First-principles data

Crystal  Symmetry  System  Theory  Lattice constant a [Å]  Lattice constant b [Å]  Lattice constant c [Å]  Density [g/cm³]  Mean distance to the nearest neighbour [Å]  Shortest distance from V to its first shell of neighbours [Å]
orthorhombic CrV₂CN₂  Fmmm  under biaxial strain of +1% in the (001) plane  DFT (PBEsol)  4.105  4.108  12.28  6.216  1.982  1.918